BaSmCuS3 (Cmcm) by HSE06 (remark: 4f levels left out) → computed electronic band gap 2.06 eV
BaPdZnGa2 (I-4m2) by r2SCAN → EFG tensor eigenvalue V_zz for Ba -3.77 ×10²¹ V/m², quadrupole asymmetry parameter for barium 0.00, absolute value of the nuclear quadrupole coupling constant of barium 21.5 MHz, maximum barium nuclear quadrupole resonance (NQR) frequency 10.8 MHz, EFG tensor eigenvalue V_zz for Pd 10.1 ×10²¹ V/m², quadrupole asymmetry parameter for palladium 0.00